formula & symmetry & case & method & result \\
\hline
orthorhombic Mo$_4$Pt$_3$Cu & Cmm2 & - & PET-OMat-S (machine-learned potential) & softest optical mode frequency at q = 0 (negative if unstable) 91.08 cm-1 \\
monoclinic PtTeF$_2$ & P2$_1$/m & - & rVV10 & softest optical mode frequency at q = 0 (negative if unstable) 37.23 cm-1 \\
NiAs-type TiS & - & -2.4% biaxial strain in the (10-10) plane, other dimensions held & DFT-PBEsol & softest optical mode frequency at q = 0 (negative if unstable) 276.8 cm-1 \\
NbRuSi & P4/nmm & - & DFT-PBEsol & softest optical mode frequency at q = 0 (negative if unstable) 140.6 cm-1; phonon-limited in-plane resistivity ρ$_{ab}$ at 300 K 27.40 μΩ cm; c-axis ρ$_e$-ph at 300 K 77.10 μΩ cm; electron-phonon coupling constant λ 0.553; mean free path l$_e$ of conduction electrons at 300 K 3.407 nm \\
CrB-type ScSi & Cmcm & at 2.5 GPa & PET-OMat-S (machine-learned potential) & softest optical mode frequency at q = 0 (negative if unstable) 187.5 cm-1 \\
orthorhombic Ba$_2$CuNiGe$_6$ & Amm2 & - & DFT (r2SCAN) & softest optical mode frequency at q = 0 (negative if unstable) 79.51 cm-1 \\
tetragonal AgIn$_2$PSe$_2$ & I-4m2 & -0.5% biaxial strain in the (001) plane & DFT (r2SCAN) & softest optical mode frequency at q = 0 (negative if unstable) 29.54 cm-1 \\
rhombohedral Sc$_3$Sn$_2$N$_4$ & R-3m & - & DFT-PBEsol & softest optical mode frequency at q = 0 (negative if unstable) -195.4 cm-1 \\